DFT results

Zr₃InC (#221) (temperature: 1600) was studied in PET-MAD, by classical dynamics at 300 K, where its linear CTE at room temperature (MD, universal potential) equals 7.1 10⁻⁶/K.
Cu₃V₂O₈ (#2) (temperature: 800) was studied in PET-OMat, by classical dynamics at 300 K, where its linear CTE at room temperature (MD, universal potential) equals 28.5 10⁻⁶/K.
Within PET-MAD, by classical dynamics at 300 K, NbW₃ (#225) (temperature: 1600) is found to have a linear CTE at room temperature (MD, universal potential) of 6.1 10⁻⁶/K.
YRhB₄ (#65) (temperature: 1200) was studied in PET-MAD, by classical dynamics at 300 K, where its linear CTE at room temperature (MD, universal potential) equals 8.7 10⁻⁶/K.